Y3Co2Pd (space group P4/mmm) was studied in r2SCAN meta-GGA, where its states at the Fermi level per eV per atom of its element (Y 4d) equals 0.42, its states at the Fermi level per eV per atom of its element (Co 3d) equals 0.16 and its states at the Fermi level per eV per atom of its element (Pd 4d) equals 0.079. Within r2SCAN meta-GGA, CuAu2Zn3 (space group Cmmm) is found to have a states at the Fermi level per eV per atom of its element (Cu 3d) of 0.072, a states at the Fermi level per eV per atom of its element (Au 5d) of 0.056 and a states at the Fermi level per eV per atom of its element (Zn 3d) of 0.005.